First-principles data

DFT-r2SCAN run on Co3O6Y in C2/m, no. 12 finished: volume = 11 Å³/atom
r2SCAN+rVV10 run on Bi(HSeO3)(SeO3) in Cc finished: C11 = 89.5 GPa, C12 = 7.7 GPa, C13 = 26.5 GPa, C22 = 44.7 GPa, C23 = 6.3 GPa, C33 = 49.3 GPa
DFT-r2SCAN run on ferroselite (FeSe2), at T = 600 K finished: κ_lat (a axis) = 14 W/(m K), lattice thermal conductivity along the b axis = 12 W/(m K), lattice thermal conductivity κ_l in the c direction = 15 W/(m K)
r2SCAN+rVV10 with HSE06 band edges run on NH4MgPO4·6H2O in Pmn21, no. 31, lithium substitutional on magnesium, μ_i fixed by the host's decomposition phases (remark: further charges may be stable) finished: E_form at the VBM (q = +1) = 1.99 eV, E_form at the VBM (q = 0) = 1.94 eV, E_form at the VBM (q = -1) = 4.23 eV
DFT-r2SCAN run on Ag4CuBr5 in R3m finished: magnetic moment per atom = 0.0 μB per atom
DFT-r2SCAN run on Ag6FS2 in C2/m, no. 12 finished: number of 4d electrons per silver atom in filled states = 9.8, centroid of the occupied Ag 4d PDOS (E_F = 0) = -4.16 eV, number of 3p electrons per sulfur atom in filled states = 4.9, centroid of the occupied S 3p PDOS (E_F = 0) = -3.58 eV, number of 2p electrons per fluorine atom in filled states = 5.7, centroid of the occupied F 2p PDOS (E_F = 0) = -4.98 eV
DFT-PBE run on FeSi-type ReSi finished: cell parameter a = 4.797 Å; vs measured: a = 4.774 Å (FeSi type)
MS1 run on SrCaCdAsSb in Cmc21 finished: harmonic mean of the directional hole effective masses = 0.299 mₑ